At the r2SCAN with HSE06's shift level, a-Si0.75Al0.13Y0.12OxNy (N/(N+O) = 0.37) (remark: a learned potential made the glass) shows a theoretical Tauc gap of 5.037 eV and an optical constant n at 633 nm of 1.786. At the r2SCAN and HSE06 level, Y2CuO4 in I4/mmm shows an electronic dielectric constant of 4.51, an ε_ionic of 13.6, a refractive index n of 2.12, a birefringence of 0.276, a below-bandgap Fresnel reflectance of 0.129 and an α_el of 11.1 Å³ per formula unit. According to r2SCAN+rVV10, C9H11ClN4 in P-1 has an elastic constant C24 of 2.1 GPa, an elastic constant C25 of 0.0 GPa, an elastic constant C26 of -1.8 GPa, an elastic constant C34 of -3.1 GPa, an elastic constant C35 of 1.2 GPa and an elastic constant C36 of 0.0 GPa. According to r2SCAN meta-GGA, AgBi2RuO8 in Cmmm (at 300 K) has a 50% quantile of the κ_L-weighted phonon frequency distribution of 59 cm^-1 and a 90% quantile of the κ_L-weighted phonon frequency distribution of 154 cm^-1.